DFT results

Crystal & Space group & System & Method & Result \\
\hline
rhombohedral LuNb₆Cl₁₈ & R3̄ & - & r²SCAN+rVV10 & lattice vibrational entropy at 50 K 72 J/(mol K); lattice vibrational entropy at 100 K 235 J/(mol K); lattice vibrational entropy at 200 K 538 J/(mol K); lattice vibrational entropy at 298 K 755 J/(mol K); lattice vibrational entropy at 600 K 1168 J/(mol K); lattice vibrational entropy at 1000 K 1482 J/(mol K) \\
rhombohedral Ti₃Mg₂ & R3̄m & -2.4% (0001) biaxial strain, out-of-plane dimension fixed & PBEsol+DMFT & γ 34.410 mJ/(mol K²) \\